{"formula": "TeSeO4", "sg": "Ima2", "xc": "G0W0@r2SCAN", "calculated difference between the direct and fundamental G0W0 band gaps without excitonic effects [eV]": 0.12}